Calculated properties

Within r2SCAN+rVV10 with dielectric-dependent hybrid r2SCAN band edges, an AgGaTe₂(110)/AgAlTe₂(110) stack, lattice match 4 (remark: this method missed its lab check) is found to have a VBO (AgGaTe₂ − AgAlTe₂) of 0.31 eV and a CBO (AgGaTe₂ − AgAlTe₂) of -0.82 eV. a SrMg₂Sb₂(0001)/Bi₂Se₃(0001) stack was studied in r2SCAN+rVV10 with HSE06 band edges, where its VBO (SrMg₂Sb₂ − Bi₂Se₃) equals 1.14 eV and its CBO (SrMg₂Sb₂ − Bi₂Se₃) equals 2.21 eV. F-43m GaAs(111)B on R-3m TlBiTe2(0001) was studied in r2SCAN+rVV10 with HSE06 band edges, where its VBO (GaAs − TlBiTe₂) equals 0.245 eV and its CBO (GaAs − TlBiTe₂) equals 1.35 eV. Within r2SCAN+rVV10 with HSE06 band edges, a NdScO₃(101)/orthorhombic CsPbBr₃(010) stack (remark: 4f levels left out) is found to have a VBO (NdScO₃ − CsPbBr₃) of -2.44 eV and a CBO (NdScO₃ − CsPbBr₃) of 2.02 eV. Within r2SCAN+rVV10 with HSE06 band edges, an AgScO₂(01-12)/SnO₂(110) stack is found to have a VBO (AgScO₂ − SnO₂) of 0.96 eV and a CBO (AgScO₂ − SnO₂) of 1.63 eV. Within HSE06, P-4m2 AlInP2(001) [zincblende (100)] on F-43m AlAs(100), fit 2 (remark: not checked against measurements) is found to have a VBO (AlInP₂ − AlAs) of -0.13 eV and a CBO (AlInP₂ − AlAs) of 0.07 eV. a SiSe₂(110)/Bi₂TeO₆(111) stack was studied in r2SCAN+rVV10 with HSE06 band edges, where its VBO (SiSe₂ − Bi₂TeO₆) equals 0.782 eV and its CBO (SiSe₂ − Bi₂TeO₆) equals 0.473 eV. a BiGaO₃(100)/SiO₂(110) [I-42d] stack was studied in r2SCAN+rVV10 with HSE06 band edges, where its VBO (BiGaO₃ − SiO₂) equals 2.26 eV and its CBO (BiGaO₃ − SiO₂) equals -2.63 eV. Within r2SCAN+rVV10 with HSE06 band edges, a SnO₂(100)/Ta₃N₅(001) stack is found to have a VBO (SnO₂ − Ta₃N₅) of -2.94 eV and a CBO (SnO₂ − Ta₃N₅) of -2.32 eV. Within r2SCAN+rVV10 with HSE06 band edges, a CrSBr(001)/MgAl₂O₄(100) stack is found to have a VBO (CrSBr − MgAl₂O₄) of 2.49 eV and a CBO (CrSBr − MgAl₂O₄) of -3.05 eV. Within r2SCAN+rVV10 with dielectric-dependent hybrid r2SCAN band edges, a cubic CdSe(110)/ZnSnSb₂(110) stack (remark: not checked against measurements) is found to have a VBO (CdSe − ZnSnSb₂) of -1.59 eV and a CBO (CdSe − ZnSnSb₂) of -0.15 eV. Within r2SCAN+rVV10 with HSE06 band edges, C2/c NdNbO4(22-1) on Fd-3m Si(111) (remark: 4f levels left out) is found to have a VBO (NdNbO₄ − Si) of -4.11 eV and a CBO (NdNbO₄ − Si) of -0.0416 eV.